Task: estimate the r2SCAN with spin–orbit coupling result for CB electrons in Ga₂Mg₂Se₅ (P3̄m1) (remark: The undoped crystal's own electrons and holes change the coefficient by 10 μV/K or more up to 10¹⁸ per cm³ at 900 K, and the second set's often at heavier doping and lower temperature too. Those values hang on the gap, and on giving electrons and holes the same relaxation time. r2SCAN usually makes a gap too narrow. HSE06 gives these bands a gap of 1.24 eV).
Answer: Seebeck coefficient (1e+18 cm⁻³ doping, 600 K) -356 μV/K, Seebeck coefficient (1e+19 cm⁻³ doping, 600 K) -174 μV/K and Seebeck coefficient (1e+20 cm⁻³ doping, 600 K) -54 μV/K

Q: What does r2SCAN meta-GGA give for Ga₂Si₂O₇ (C2/m)?
A: The electron polaron coupling constant α is 2.13, the conduction-band polaron binding energy is 149 meV, the electron polaron effective mass is 0.60 m_0 and the mean longitudinal optical phonon energy is 68 meV.